r2SCAN+rVV10 run on C6H8Cl2N4S2 [No. 14] finished: ∂E_g/∂p = -81.7 meV/GPa, computed derivative of the band gap with respect to ln V = 1.33 eV, computed a_V (lowest direct gap) = 1.57 eV, inverse volume compressibility = 16.3 GPa
r2SCAN+rVV10 run on PtSSe/MoSe2 bilayer finished: interlayer adhesion energy = 16.05 meV/Å^2, interlayer distance = 3.518 Å, interface dipole Δ = 0.044 eV
r²SCAN run on FeTi6S12 [C2/m] finished: average QTAIM charge of Fe = 1.10 e, average QTAIM charge of Ti = 1.81 e, average QTAIM charge of S = -1.00 e
DD-RSH-CAM run on inverse spinel magnesium gallate [No. 91], Si at the Ga position, site 4b at 0.5 0.24 0 (remark: further charges may be stable) finished: (+/0) donor level above the valence band = 6.32 eV, (+/0) donor level below the conduction band = 0.04 eV
r²SCAN run on Na2Pd3In [No. 166] finished: principal EFG component V_zz at the Na site = -0.04 ×10²¹ V/m², principal EFG component V_zz at the Pd site = -8.34 ×10²¹ V/m², EFG asymmetry (Pd) = 0.52, magnitude of the Pd quadrupole coupling constant = 133 MHz, maximum palladium nuclear quadrupole resonance (NQR) frequency = 38.1 MHz, principal EFG component V_zz at the In site = -20.7 ×10²¹ V/m²
r2SCAN+rVV10 run on Pt (100) deposited on TaN (11-20) (P-62m) finished: shortest interatomic distance across the interface = 2.00 Å
r²SCAN run on BaMg2Ag2 [I4/mmm] finished: ħω_p (intraband, unscreened) = 4.66 eV, smallest principal Drude plasma energy ħω_p = 3.77 eV, lowest plasmon energy = 7.95 eV, plasmonic figure of merit −ε′/ε″ at 633 nm = 1.2, solar-weighted absorptance of an optically thick sample = 26 %, VLT (10 nm film) = 39 %
PET-OMat-S (machine-learned potential) run on Zr4MoC4 [No. 87] finished: second-order elastic constant C44 = 123.2 GPa, Hill-averaged Poisson ratio = 0.215, polycrystalline P-wave velocity = 7.392 km s⁻¹, aggregate shear-wave velocity V_S = 4.451 km s⁻¹, θ_D from elastic constants = 613.2 K
r²SCAN run on Ra4Ir2O9 [No. 164] (remark: the magnetic order is undecided) finished: site magnetic moment (max.) = 0.80 Bohr magnetons, magnetization = 0.19 T, energetic preference for ferromagnetism over the lowest-lying alternative ordering = 1 meV per magnetic atom
r²SCAN run on EuPtGe3 [I4mm] finished: density of states at the Fermi energy = 0.38 per eV per atom
r2SCAN+rVV10 run on CsCeCdS3 [No. 63] finished: E above hull = 0.0 meV per atom, cohesive energy = 4.30 eV atom⁻¹, crystallographic density D_x = 4.45 g cm⁻³
r²SCAN run on Li2MoO4 [R-3], (10-11) surface, ending in O (out of LiO) over Li, Li, O, Mo, O, O and O, from the bulk band edges finished: CBM depth below vacuum = 3.1 eV
r²SCAN run on LaAuGa [No. 62] finished: imaginary part of the dielectric constant due to interband transitions at 3 eV = 8.4, imaginary part of the dielectric constant due to interband transitions at 5 eV = 8.3
r2SCAN+U run on ScTiO3 [R-3] finished: conduction-band density-of-states effective mass = 8.5 m₀, N_c at 300 K = 6.2e+20 per cm³, energy offset of the next same-spin conduction band = 0.02 eV, m_h* = 14 m₀, hole density-of-states effective mass = 19 m₀, valence band effective density of states N_v at 300 K = 2e+21 per cm³
r2SCAN+rVV10 run on antifluorite rubidium telluride finished: 1D u_rms(Rb) at 0 K = 0.059 Å, 1D u_rms(Te) at 0 K = 0.049 Å
r²SCAN run on CaFe3Si2 [P63/mmc] finished: μ_Ca = -0.05 Bohr magnetons, μ_Si = -0.06 Bohr magnetons
r²SCAN run on Y6Ag5Zn [Cmmm] finished: reflectivity for light of wavelength 450 nm = 35 %, reflectivity for light of wavelength 550 nm = 43 %, reflectivity for light of wavelength 633 nm = 49 %, reflectivity for light of wavelength 650 nm = 51 %
r²SCAN run on EuPt2 [Fd-3m] finished: 1D u_rms(Eu) at 0 K = 0.036 Å, 1D u_rms(Pt) at 0 K = 0.031 Å
r2SCAN+U run on ZnNiTiO4 [Imma] finished: average QTAIM charge of Zn = 1.36 e, average QTAIM charge of Ni = 1.32 e, average QTAIM charge of Ti = 2.38 e, average QTAIM charge of O = -1.26 e
r²SCAN run on ScHf3 [No. 44] finished: number of 3d electrons per scandium atom in filled states = 1.8, occupied Sc 3d band center relative to the Fermi level = -1.22 eV, number of 5d electrons per hafnium atom in filled states = 3.1, occupied Hf 5d band center relative to the Fermi level = -1.45 eV
r2SCAN shifted to the HSE06 gap run on LiNbO3-type zinc metagermanate finished: ordinary-ray index of refraction at a wavelength of 589 nm = 2.01, c-axis refractive index at 589 nm = 1.99
r²SCAN run on FeCo [No. 11] finished: Fermi-level DOS projected onto Fe 3d orbitals (per eV per Fe atom) = 0.33, Fermi-level DOS projected onto Co 3d orbitals (per eV per Co atom) = 0.39
HSE06+BSE run on CH6N3O4Re [No. 2] finished: lowest direct exciton binding energy = 2.195 eV, spectral reflectance at 589 nm = 8.257 %, 589 nm refractive index = 1.806
HSE06 run on Hf3Zr4GeO16 [No. 111] finished: volume per atom = 11 Å³/atom
r²SCAN run on Y2RuMg [P4/mmm] finished: formation energy from the elements = -0.3 eV atom⁻¹
r²SCAN run on NaHgPO4 [Cmcm] finished: centroid of the Na-projected phonon DOS = 196 cm^-1, centroid of the Hg-projected phonon DOS = 85 cm^-1, centroid of the P-projected phonon DOS = 617 cm^-1, centroid of the O-projected phonon DOS = 481 cm^-1
HSE06 + spin-orbit coupling run on claudetite II (As2O3) [P21/c], holes finished: 300 K Seebeck coefficient when doped to 1e+18 carriers per cubic centimeter = 549 uV/K, 300 K Seebeck coefficient when doped to 1e+19 carriers per cubic centimeter = 352 uV/K, 300 K Seebeck coefficient when doped to 1e+20 carriers per cubic centimeter = 168 uV/K, 300 K Seebeck coefficient when doped to 1e+21 carriers per cubic centimeter = 46 uV/K
r²SCAN run on Ta3V8Au [No. 156] finished: average Bader volume per Ta atom = 17.6 Å3, average Bader volume per V atom = 12.8 Å3, average Bader volume per Au atom = 22.7 Å3
r2SCAN+U+rVV10 run on Mn5CrO12 [No. 12], at 300 K finished: lattice thermal conductivity κ_L = 55 W m⁻¹ K⁻¹, lattice thermal conductivity without isotope scattering = 55 W m⁻¹ K⁻¹, lattice thermal conductivity κ_L for 100 nm grains = 33 W m⁻¹ K⁻¹, lattice thermal diffusivity (D_lat) = 20 mm²/s, heat capacity at constant volume (C_v) = 2.73 MJ/(m³ K), heat-capacity-weighted anharmonic linewidth (% of frequency) = 0.61
r²SCAN run on TaNb [Pm-3m] finished: density of states at the Fermi energy = 1.33 per eV per atom
r²SCAN run on Sr2HfO4 [No. 55] (remark: without LO-TO splitting) finished: highest Γ-point phonon frequency = 643 cm^-1
r²SCAN run on InP (indium(III) phosphide), H interstitial defect adjacent to Si at the In position finished: metastable (2+/+) double donor level above the valence band = 0.83 eV, metastable (+/0) donor level above the valence band = 0.14 eV